| crystal | symmetry | theory | theoretical monolayer bandgap E$_{g}$ [eV] |
|---|---|---|---|
| PtAuSe4 | C2/m | r2SCAN+rVV10 | 0.00 |
| SnGe$_{6}$Te$_{8}$ | R$\bar{3}$ | hybrid DFT (HSE06) | 0.46 |